formula  space group  case  theory  remark  result
Ta2Mo2O11  R-3m  holes  r2SCAN + SOC  -  thermopower at 900 K for a doping level of 1e+18 cm⁻³ 854 uV/K; thermopower at 900 K for a doping level of 1e+19 cm⁻³ 656 uV/K; thermopower at 900 K for a doping level of 1e+20 cm⁻³ 457 uV/K; thermopower at 900 K for a doping level of 1e+21 cm⁻³ 257 uV/K
wurtzite GaAs  P63mc  free holes  HSE06 + SOC  -  thermopower at 900 K for a doping level of 1e+18 cm⁻³ 581 uV/K; thermopower at 900 K for a doping level of 1e+19 cm⁻³ 386 uV/K; thermopower at 900 K for a doping level of 1e+20 cm⁻³ 208 uV/K; thermopower at 900 K for a doping level of 1e+21 cm⁻³ 88 uV/K
BaSr2As4  Fdd2  electrons  HSE06 + SOC  -  thermopower at 900 K for a doping level of 1e+18 cm⁻³ -596 uV/K; thermopower at 900 K for a doping level of 1e+19 cm⁻³ -425 uV/K; thermopower at 900 K for a doping level of 1e+20 cm⁻³ -238 uV/K; thermopower at 900 K for a doping level of 1e+21 cm⁻³ -97 uV/K
CdIn2Se4  I-42m  free holes  r2SCAN + SOC  -  thermopower at 900 K for a doping level of 1e+18 cm⁻³ 694 uV/K; thermopower at 900 K for a doping level of 1e+19 cm⁻³ 502 uV/K; thermopower at 900 K for a doping level of 1e+20 cm⁻³ 311 uV/K; thermopower at 900 K for a doping level of 1e+21 cm⁻³ 149 uV/K
LiAg3O2  Ibam  free carriers (electrons)  r2SCAN + SOC  The undoped crystal's own electrons and holes change the coefficient by 10 μV/K or more up to 10¹⁸ per cm³ at 900 K, and the second set's often at heavier doping and lower temperature too. Those values hang on the gap, and on giving electrons and holes the same relaxation time. r2SCAN usually makes a gap too narrow. HSE06 gives these bands a gap of 1.83 eV  thermopower at 900 K for a doping level of 1e+18 cm⁻³ -550 uV/K; thermopower at 900 K for a doping level of 1e+19 cm⁻³ -451 uV/K; thermopower at 900 K for a doping level of 1e+20 cm⁻³ -258 uV/K; thermopower at 900 K for a doping level of 1e+21 cm⁻³ -97 uV/K
CaGa2  P63/mmc  free carriers (electrons)  HSE06 + SOC  -  thermopower at 900 K for a doping level of 1e+18 cm⁻³ -30 uV/K; thermopower at 900 K for a doping level of 1e+19 cm⁻³ -30 uV/K; thermopower at 900 K for a doping level of 1e+20 cm⁻³ -34 uV/K; thermopower at 900 K for a doping level of 1e+21 cm⁻³ -51 uV/K
MgCd2O3  Cc  free holes  HSE06 + SOC  -  thermopower at 900 K for a doping level of 1e+18 cm⁻³ 844 uV/K; thermopower at 900 K for a doping level of 1e+19 cm⁻³ 646 uV/K; thermopower at 900 K for a doping level of 1e+20 cm⁻³ 448 uV/K; thermopower at 900 K for a doping level of 1e+21 cm⁻³ 254 uV/K
SrTiF6  Fm-3m  free holes  r2SCAN + SOC  The holes are so heavy that they may hop rather than move in bands, which the calculation assumes  thermopower at 900 K for a doping level of 1e+18 cm⁻³ 913 uV/K; thermopower at 900 K for a doping level of 1e+19 cm⁻³ 715 uV/K; thermopower at 900 K for a doping level of 1e+20 cm⁻³ 516 uV/K; thermopower at 900 K for a doping level of 1e+21 cm⁻³ 317 uV/K
BiRhTeO6  P-31c  free carriers (electrons)  r2SCAN + SOC  The undoped crystal's own electrons and holes change the coefficient by 10 μV/K or more up to 10¹⁸ per cm³ at 900 K, and the second set's often at heavier doping and lower temperature too. Those values hang on the gap, and on giving electrons and holes the same relaxation time. r2SCAN usually makes a gap too narrow. HSE06 gives these bands a gap of 2.36 eV  thermopower at 900 K for a doping level of 1e+18 cm⁻³ -675 uV/K; thermopower at 900 K for a doping level of 1e+19 cm⁻³ -520 uV/K; thermopower at 900 K for a doping level of 1e+20 cm⁻³ -323 uV/K; thermopower at 900 K for a doping level of 1e+21 cm⁻³ -133 uV/K
TmP5  P21/m  holes  r2SCAN + SOC  The undoped crystal's own electrons and holes change the coefficient by 10 μV/K or more up to 10¹⁹ per cm³ at 600 K and up to 10²⁰ at 900 K, and the second set's often at heavier doping and lower temperature too. Those values, of which some even have their sign reversed, hang on the gap, and on giving electrons and holes the same relaxation time. r2SCAN usually makes a gap too narrow. In the DFT code and without spin-orbit coupling, HSE06 gives these bands a gap of 0.69 eV  thermopower at 900 K for a doping level of 1e+18 cm⁻³ -105 uV/K; thermopower at 900 K for a doping level of 1e+19 cm⁻³ 12 uV/K; thermopower at 900 K for a doping level of 1e+20 cm⁻³ 240 uV/K; thermopower at 900 K for a doping level of 1e+21 cm⁻³ 124 uV/K
BiInS2  C2/c  free holes  r2SCAN + SOC  The undoped crystal's own electrons and holes change the coefficient by 10 μV/K or more up to 10²¹ per cm³ at 300 K, up to 10²¹ at 600 K and up to 10²¹ at 900 K, and the second set's often at heavier doping and lower temperature too. Those values, of which some even have their sign reversed, hang on the overlap, and on giving electrons and holes the same relaxation time. r2SCAN can close a real gap. HSE06 gives these bands no gap  thermopower at 900 K for a doping level of 1e+18 cm⁻³ -6 uV/K; thermopower at 900 K for a doping level of 1e+19 cm⁻³ -6 uV/K; thermopower at 900 K for a doping level of 1e+20 cm⁻³ -6 uV/K
ZrGeTe3Se  Cmc21  free carriers (electrons)  r2SCAN + SOC  The undoped crystal's own electrons and holes change the coefficient by 10 μV/K or more up to 10¹⁸ per cm³ at 600 K and up to 10¹⁹ at 900 K, and the second set's often at heavier doping and lower temperature too. Those values hang on the gap, and on giving electrons and holes the same relaxation time. r2SCAN usually makes a gap too narrow. HSE06 gives these bands a gap of 0.84 eV  thermopower at 900 K for a doping level of 1e+18 cm⁻³ -65 uV/K; thermopower at 900 K for a doping level of 1e+19 cm⁻³ -342 uV/K; thermopower at 900 K for a doping level of 1e+20 cm⁻³ -265 uV/K; thermopower at 900 K for a doping level of 1e+21 cm⁻³ -95 uV/K
Ga4BiAs3  Amm2  free holes  r2SCAN + SOC  The undoped crystal's own electrons and holes change the coefficient by 10 μV/K or more up to 10¹⁹ per cm³ at 300 K, up to 10²⁰ at 600 K and up to 10²⁰ at 900 K, and the second set's often at heavier doping and lower temperature too. Those values, of which some even have their sign reversed, hang on the overlap, and on giving electrons and holes the same relaxation time. r2SCAN can close a real gap. HSE06 gives these bands a gap of 0.04 eV  thermopower at 900 K for a doping level of 1e+18 cm⁻³ -44 uV/K; thermopower at 900 K for a doping level of 1e+19 cm⁻³ -28 uV/K; thermopower at 900 K for a doping level of 1e+20 cm⁻³ 81 uV/K; thermopower at 900 K for a doping level of 1e+21 cm⁻³ 50 uV/K
ordered Rb1.5Na0.5BeF4  P-3m1  free holes  HSE06 + SOC  The holes are so heavy that they may hop rather than move in bands, which the calculation assumes  thermopower at 900 K for a doping level of 1e+18 cm⁻³ 880 uV/K; thermopower at 900 K for a doping level of 1e+19 cm⁻³ 682 uV/K; thermopower at 900 K for a doping level of 1e+20 cm⁻³ 484 uV/K; thermopower at 900 K for a doping level of 1e+21 cm⁻³ 285 uV/K
BaCa2MgSi2O8  P-3m1  free holes  r2SCAN + SOC  -  thermopower at 900 K for a doping level of 1e+18 cm⁻³ 844 uV/K; thermopower at 900 K for a doping level of 1e+19 cm⁻³ 646 uV/K; thermopower at 900 K for a doping level of 1e+20 cm⁻³ 448 uV/K; thermopower at 900 K for a doping level of 1e+21 cm⁻³ 257 uV/K
Ga7Se10  R32  free holes  r2SCAN + SOC  The holes are so heavy that they may hop rather than move in bands, which the calculation assumes  thermopower at 900 K for a doping level of 1e+18 cm⁻³ 756 uV/K; thermopower at 900 K for a doping level of 1e+19 cm⁻³ 557 uV/K; thermopower at 900 K for a doping level of 1e+20 cm⁻³ 359 uV/K; thermopower at 900 K for a doping level of 1e+21 cm⁻³ 164 uV/K